Simulation summary

| Formula | Symmetry | System | Functional | Result |
|---|---|---|---|---|
| LaMn2Al2B | P4/mmm | - | r²SCAN | largest atomic magnetic moment 2.74 μB; spontaneous magnetization 0.00 T; magnitude of the spin polarisation of the Fermi-level density of states 0.00 %; magnetic energy difference ΔE = E_other − EFM (lowest-energy other order) -13 meV per magnetic atom |
| C14H16O2 | P21 | - | r2SCAN+rVV10 shifted to the HSE06 gap | a-axis refractive index at 589 nm 1.67; index of refraction along b at a wavelength of 589 nm 1.74; refractive index nc at 589 nm 1.81 |
| CdHgZn2S4 | Pm | on the lattice of CdHgZn2Se4 | GW (G₀W₀@PBEsol) | calculated Eg (direct) 1.292 eV |
| Y4RhIn | C2/c | - | r²SCAN | ρλ along the worst axis 37.7 ×10⁻¹⁶ Ω m²; transport spin polarization 1 % |
| Na2Li3CoO4 | Pnnm | - | HSE | calculated bandgap 3.3 eV |
| betaI-Li2CoSiO4 | - | at 600 K | r2SCAN+U | phonon thermal conductivity in the a direction inside one 100 nm grain 3.3 W/mK; intragrain lattice thermal conductivity along b for a grain size of 100 nm 3.5 W/mK; c-axis lattice thermal conductivity of a single 100 nm grain 4.2 W/mK |
| LaY5P6 | C2/m | - | r²SCAN | shear modulus 60.0 GPa; Young modulus 146 GPa; lateral contraction ratio ν 0.22; density 4.48 g/cc; bulk modulus −V(∂P/∂V) 86.8 GPa; universal elastic anisotropy index 0.38 |
| stibnite Sb2S3 | Pnma | - | r2SCAN+rVV10 | conduction-band effective mass 0.45 m₀ |
| Li2Sr3Tl | P-3m1 | - | r²SCAN | unscreened Drude plasma frequency ħω_p 2.13 eV; lowest plasmon energy 6.07 eV; Q_LSP (−ε′/ε″) at 633 nm 0.33; αs (opaque sample) 40 %; luminous transmittance T_lum for a 10 nm thin film 42 %; bandwidth of hyperbolic dispersion 0.00 eV |
| Zr2AgAu | P4mm | - | r²SCAN | optical dielectric constant (real part, 633 nm) 10; imaginary part of the relative permittivity at 633 nm 26 |
| AgZn2AlTe4 | I-42m | - | r2SCAN + SOC | undoped Seebeck coefficient at 900 K -474 uV/K |
| Hf2Ni2Ir4B | I4/mmm | - | r²SCAN | density of states at the Fermi level 0.41 per eV per atom |
| Cs2Ag3Br5 | C2/m | - | r2SCAN+rVV10 | mean Bader atomic volume of cesium 37.1 Å^3; mean Bader atomic volume of silver 20.9 Å^3; mean Bader atomic volume of bromine 35.7 Å^3 |
| Ca4H6BrCl | C2/m | - | r²SCAN | calculated Eg (direct) 2.345 eV |
| InO | P41212 | - | r²SCAN | atomic volume 22 Å3/atom |
| Pa3N4 | I-43d | (310) surface | r²SCAN | γ_surf 1.2 J/m2 |
| In2Zr3Te6 | C2/m | - | r2SCAN+rVV10 | color coordinate L* 66; CIE 1976 a* coordinate 3; CIELAB yellow-blue coordinate b* 1; colour coordinate C* (CIELAB) 3 |
| Rb2HPO4·2H2O | P21/c | - | r²SCAN | number of 2p electrons per oxygen atom in filled states 5.1; centroid of the occupied O 2p PDOS (E_VBM = 0) -2.60 eV |
| SrLaAgS3 | C2/m | - | r2SCAN+rVV10 | formation energy from the elements -1.9 eV/atom |
| Cr2SnTeO8 | Cmmm | - | r2SCAN+U | distance to the convex hull 44 meV/atom; density 6.09 g/cc; heat of formation with spin-orbit effects included -1.869 eV/atom |
| Rb2LaCeSe4 | P2/m | - | r2SCAN+rVV10 | largest local spin moment inside an integration sphere 1.02 μB |
| monolayer PtSe2/1T-TaSe2 | - | - | r2SCAN+rVV10 | energy per unit area to separate the interface into unrelaxed slabs 0.279 J/m2; height of the monolayer above the substrate surface 3.35 Å; WF of the contact 4.85 eV |
| Sm3AuO6 | P-1 | - | r2SCAN shifted to the HSE06 gap | refractive index at 589 nm for light polarized at 39° to a 2.00; n(589 nm) at 29° from c 2.21; refractive index at 589 nm for light polarized at 17° to b 2.30 |
| Ba8P5 | C2/m | - | r2SCAN+rVV10 | ρλ along the worst axis 500 ×10⁻¹⁶ Ω m²; transport spin polarization 49 % |
| Al6As5Sb | Pm | - | GGA-PBEsol | energy at which optical absorption first reaches 10 per micrometre 2.501 eV; reflectance at 589 nm 35.07 %; refractive index at 589 nm 3.900; extinction coefficient at 589 nm 0.129; refractive index at 193 nm 1.031; extinction coefficient at 193 nm 2.563 |
| Sc4AgZn3 | R-3m | - | r²SCAN | unscreened Drude plasma frequency ħω_p 4.19 eV; lowest unscreened intraband plasma energy over electric-field directions 3.97 eV; lowest plasmon energy 13.21 eV; αs (opaque sample) 47 %; luminous transmittance T_lum for a 10 nm thin film 34 %; bandwidth of hyperbolic dispersion 0.00 eV |
| Tl3PS4 | Pnma | - | r2SCAN+rVV10 | root-mean-square displacement of Tl along one axis at 298 K 0.184 Å; root-mean-square displacement of P along one axis at 298 K 0.135 Å; root-mean-square displacement of S along one axis at 298 K 0.159 Å |
| La3Rh3Sn | Cmcm | - | r²SCAN | atomic volume 24 Å3/atom |
| C3Si2 | I41/amd | - | MACE-MPA-0 (machine-learned potential) | wavenumber of the lowest-lying optical phonon at the Brillouin zone centre (negative if imaginary) 109.7 1/cm |
| Cd3Se2Te | Imm2 | (010)-oriented surface, 13.2 Å film | HSE | γ_surf 0.3 J/m2 |
| MoRh3Co2 | P-6m2 | - | PBEsol+SOC | DOS near EF (about ±0.2 eV) 0.945 states/eV per atom; highest spin moment of any atom 1.798 μB; maximum on-site orbital magnetic moment (absolute value) 0.102 μB |
| ordered Cd0.8Hg0.2O | I4/m | (001)-oriented surface, 4.7 Å film | SevenNet-0 (machine-learned potential) | γ_surf 0.5 J/m2 |